First-principles data

## KNaAl$_{2}$Si$_{2}$ (P4mm, no. 99)
DFT-LDA results
volume of the conventional unit cell: 131.3 Å³
number of formula units Z: 1

## LaY3Sc4Pt8 (I4/mmm)
PET-MAD-S 1.6 (machine-learned potential) results
volume of the conventional unit cell: 632.1 Å³
number of atoms in the cell: 32
volume per atom: 19.75 Å³

## NbMo$_{5}$ (Cmmm, no. 65)
r²SCAN results
volume of the conventional unit cell (Z = 2): 191.7 Å³

## Nb$_{5}$V$_{3}$S$_{20}$ (Cm, no. 8)
r2SCAN+rVV10 results
volume of the conventional unit cell: 1075 Å³
number of atoms in the cell: 56
volume per atom: 19.19 Å³